Crystal & Theory & Remark & Result \\
\hline
amorphous Ge48Si12Se40 & r2SCAN+rVV10 & a learned potential made the glass; this method failed its lab check; its conductivities tend to be low & thermal conductivity (Allen-Feldman, 600 K) 0.242 W/m-K \\
non-crystalline Al-Ta-Hf-La-O (cation ratio Al:Ta:Hf:La = 31:26:23:20) & r2SCAN+rVV10 & a learned potential made the glass; this method failed its lab check; its conductivities tend to be low & thermal conductivity (Allen-Feldman, 100 K) 0.365 W/m-K; thermal conductivity (Allen-Feldman, 150 K) 0.504 W/m-K; thermal conductivity (Allen-Feldman, 200 K) 0.609 W/m-K; thermal conductivity (Allen-Feldman, 250 K) 0.687 W/m-K; thermal conductivity (Allen-Feldman, 400 K) 0.818 W/m-K; thermal conductivity (Allen-Feldman, 500 K) 0.860 W/m-K \\
non-crystalline Al$_{31.8}$Si$_{7.7}$Ba$_{3.4}$O$_{37.6}$N$_{19.4}$ & r2SCAN+rVV10 & a learned potential made the glass; this method failed its lab check; its conductivities tend to be low & thermal conductivity (Allen-Feldman, 600 K) 1.39 W/m-K \\
non-crystalline Ta-Hf-Zr-O (cation ratio Ta:Hf:Zr = 72:15:13) & r2SCAN+rVV10 & a learned potential made the glass; this method failed its lab check; its conductivities tend to be low & thermal conductivity (Allen-Feldman, 600 K) 0.864 W/m-K \\
non-crystalline Hf-Si-Ta-O (cation ratio Hf:Si:Ta = 63:27:10) & r2SCAN+rVV10 & a learned potential made the glass; this method failed its lab check; its conductivities tend to be low & thermal conductivity (Allen-Feldman, 100 K) 0.330 W/m-K; thermal conductivity (Allen-Feldman, 150 K) 0.449 W/m-K; thermal conductivity (Allen-Feldman, 200 K) 0.538 W/m-K; thermal conductivity (Allen-Feldman, 250 K) 0.605 W/m-K; thermal conductivity (Allen-Feldman, 400 K) 0.720 W/m-K; thermal conductivity (Allen-Feldman, 500 K) 0.759 W/m-K \\
amorphous Sn57In22Zn11Ga10 oxide & r2SCAN+rVV10 & a learned potential made the glass; this method failed its lab check; its conductivities tend to be low & thermal conductivity (Allen-Feldman, 600 K) 0.937 W/m-K \\
non-crystalline Si$_{0.77}$N$_{0.23}$:H (26 at.% H, mass density 2.455 g cm⁻³) & r2SCAN+rVV10 & a learned potential made the glass; this method failed its lab check; its conductivities tend to be low & thermal conductivity (Allen-Feldman, 100 K) 0.386 W/m-K; thermal conductivity (Allen-Feldman, 150 K) 0.522 W/m-K; thermal conductivity (Allen-Feldman, 200 K) 0.608 W/m-K; thermal conductivity (Allen-Feldman, 250 K) 0.665 W/m-K; thermal conductivity (Allen-Feldman, 400 K) 0.750 W/m-K; thermal conductivity (Allen-Feldman, 500 K) 0.776 W/m-K \\
non-crystalline Al$_{13.9}$Si$_{13.2}$Y$_{11.6}$O$_{54.5}$N$_{6.7}$ & r2SCAN+rVV10 & a learned potential made the glass; this method failed its lab check; its conductivities tend to be low & thermal conductivity (Allen-Feldman, 100 K) 0.411 W/m-K; thermal conductivity (Allen-Feldman, 150 K) 0.584 W/m-K; thermal conductivity (Allen-Feldman, 200 K) 0.707 W/m-K; thermal conductivity (Allen-Feldman, 250 K) 0.796 W/m-K; thermal conductivity (Allen-Feldman, 400 K) 0.947 W/m-K; thermal conductivity (Allen-Feldman, 500 K) 0.997 W/m-K \\
non-crystalline Al-Si-O (cation ratio Al:Si = 60:40) & r2SCAN+rVV10 & a learned potential made the glass; this method failed its lab check; its conductivities tend to be low & thermal conductivity (Allen-Feldman, 100 K) 0.470 W/m-K; thermal conductivity (Allen-Feldman, 150 K) 0.704 W/m-K; thermal conductivity (Allen-Feldman, 200 K) 0.879 W/m-K; thermal conductivity (Allen-Feldman, 250 K) 1.01 W/m-K; thermal conductivity (Allen-Feldman, 400 K) 1.23 W/m-K; thermal conductivity (Allen-Feldman, 500 K) 1.31 W/m-K \\
amorphous Si90Ca10 oxide & r2SCAN+rVV10 & a learned potential made the glass; the cells have voids; this method failed its lab check; its conductivities tend to be low & thermal conductivity (Allen-Feldman, 100 K) 0.453 W/m-K; thermal conductivity (Allen-Feldman, 150 K) 0.628 W/m-K; thermal conductivity (Allen-Feldman, 200 K) 0.751 W/m-K; thermal conductivity (Allen-Feldman, 250 K) 0.839 W/m-K; thermal conductivity (Allen-Feldman, 400 K) 0.997 W/m-K; thermal conductivity (Allen-Feldman, 500 K) 1.05 W/m-K \\
non-crystalline Si-Zn-Zr-O (cation ratio Si:Zn:Zr = 64:23:13) & r2SCAN+rVV10 & a learned potential made the glass; this method failed its lab check; its conductivities tend to be low & thermal conductivity (Allen-Feldman, 100 K) 0.393 W/m-K; thermal conductivity (Allen-Feldman, 150 K) 0.525 W/m-K; thermal conductivity (Allen-Feldman, 200 K) 0.615 W/m-K; thermal conductivity (Allen-Feldman, 250 K) 0.680 W/m-K; thermal conductivity (Allen-Feldman, 400 K) 0.796 W/m-K; thermal conductivity (Allen-Feldman, 500 K) 0.839 W/m-K \\
amorphous Hf54Sc25La21 oxide & r2SCAN+rVV10 & a learned potential made the glass; this method failed its lab check; its conductivities tend to be low & thermal conductivity (Allen-Feldman, 100 K) 0.412 W/m-K; thermal conductivity (Allen-Feldman, 150 K) 0.568 W/m-K; thermal conductivity (Allen-Feldman, 200 K) 0.683 W/m-K; thermal conductivity (Allen-Feldman, 250 K) 0.764 W/m-K; thermal conductivity (Allen-Feldman, 400 K) 0.889 W/m-K; thermal conductivity (Allen-Feldman, 500 K) 0.926 W/m-K \\
amorphous Hf38Zr24Ta21Nb17 oxide & r2SCAN+rVV10 & a learned potential made the glass; this method failed its lab check; its conductivities tend to be low & thermal conductivity (Allen-Feldman, 100 K) 0.405 W/m-K; thermal conductivity (Allen-Feldman, 150 K) 0.560 W/m-K; thermal conductivity (Allen-Feldman, 200 K) 0.677 W/m-K; thermal conductivity (Allen-Feldman, 250 K) 0.763 W/m-K; thermal conductivity (Allen-Feldman, 400 K) 0.905 W/m-K; thermal conductivity (Allen-Feldman, 500 K) 0.950 W/m-K \\
non-crystalline Si$_{13.2}$Al$_{9.8}$Sr$_{9.8}$Zr$_{9.8}$O$_{32.2}$N$_{25.3}$ & r2SCAN+rVV10 & a learned potential made the glass; this method failed its lab check; its conductivities tend to be low & thermal conductivity (Allen-Feldman, 100 K) 0.382 W/m-K; thermal conductivity (Allen-Feldman, 150 K) 0.525 W/m-K; thermal conductivity (Allen-Feldman, 200 K) 0.627 W/m-K; thermal conductivity (Allen-Feldman, 250 K) 0.700 W/m-K; thermal conductivity (Allen-Feldman, 400 K) 0.826 W/m-K; thermal conductivity (Allen-Feldman, 500 K) 0.868 W/m-K \\
amorphous As14Te86 & r2SCAN+rVV10 & a learned potential made the glass; this method failed its lab check; its conductivities tend to be low & thermal conductivity (Allen-Feldman, 100 K) 0.129 W/m-K; thermal conductivity (Allen-Feldman, 150 K) 0.133 W/m-K; thermal conductivity (Allen-Feldman, 200 K) 0.135 W/m-K; thermal conductivity (Allen-Feldman, 250 K) 0.136 W/m-K; thermal conductivity (Allen-Feldman, 400 K) 0.136 W/m-K; thermal conductivity (Allen-Feldman, 500 K) 0.137 W/m-K \\
non-crystalline Zn-Ga-In-Al-O (cation ratio Zn:Ga:In:Al = 33:30:23:14) & r2SCAN+rVV10 & a learned potential made the glass; this method failed its lab check; its conductivities tend to be low & thermal conductivity (Allen-Feldman, 600 K) 0.843 W/m-K \\